Co(SH)S (P21/m) | r²SCAN+SOC | spin splitting ΔEVB: 0.00 meV | k-linear spin-splitting coefficient of the valence band: 0.00 eV Å | spin splitting of the conduction band: 0.00 meV | linear spin-splitting coefficient of the conduction band: 0.00 eV Å
C6H8N2O2S (P-1) | r²SCAN+SOC | spin splitting ΔEVB: 0.00 meV | k-linear spin-splitting coefficient of the valence band: 0.00 eV Å | spin splitting of the conduction band: 0.00 meV | linear spin-splitting coefficient of the conduction band: 0.00 eV Å
C6H3N3O9 (P21) | r²SCAN+SOC | spin splitting ΔEVB: 0.00 meV | spin splitting of the conduction band: 0.00 meV
double perovskite PtZnLa2O6 | r²SCAN+SOC | spin splitting ΔEVB: 0.00 meV | k-linear spin-splitting coefficient of the valence band: 0.00 eV Å | spin splitting of the conduction band: 0.00 meV | linear spin-splitting coefficient of the conduction band: 0.00 eV Å
Na2Rb2TeSe (P4mm) | r²SCAN+SOC | spin splitting ΔEVB: 0.00 meV | spin splitting of the conduction band: 0.00 meV
Sr6N3H2Br (P-3m1) | r²SCAN+SOC | spin splitting ΔEVB: 0.00 meV | k-linear spin-splitting coefficient of the valence band: 0.00 eV Å | spin splitting of the conduction band: 0.00 meV | linear spin-splitting coefficient of the conduction band: 0.00 eV Å
HfYF7 (P21) | r²SCAN+SOC | spin splitting ΔEVB: 1 meV | spin splitting of the conduction band: 14 meV | linear spin-splitting coefficient of the conduction band: 0.08 eV Å
NH4RbSO4 (Pnma) | r²SCAN+SOC | spin splitting ΔEVB: 0.00 meV | k-linear spin-splitting coefficient of the valence band: 0.00 eV Å | spin splitting of the conduction band: 0.00 meV | linear spin-splitting coefficient of the conduction band: 0.00 eV Å
Lu2Ti2O7 (P21) | r²SCAN+SOC | spin splitting ΔEVB: 3 meV | k-linear spin-splitting coefficient of the valence band: 0.05 eV Å | spin splitting of the conduction band: 1 meV
C13H6F5NO2 (P-1) | r²SCAN+SOC | spin splitting ΔEVB: 0.00 meV | k-linear spin-splitting coefficient of the valence band: 0.00 eV Å | spin splitting of the conduction band: 0.00 meV | linear spin-splitting coefficient of the conduction band: 0.00 eV Å
MgAgYTe3 (P21/m) | r²SCAN+SOC | spin splitting ΔEVB: 0.00 meV | k-linear spin-splitting coefficient of the valence band: 0.00 eV Å | spin splitting of the conduction band: 0.00 meV | linear spin-splitting coefficient of the conduction band: 0.00 eV Å
SnInScCl6 (P312) | r²SCAN+SOC | spin splitting ΔEVB: 5 meV | k-linear spin-splitting coefficient of the valence band: 0.06 eV Å | spin splitting of the conduction band: 16 meV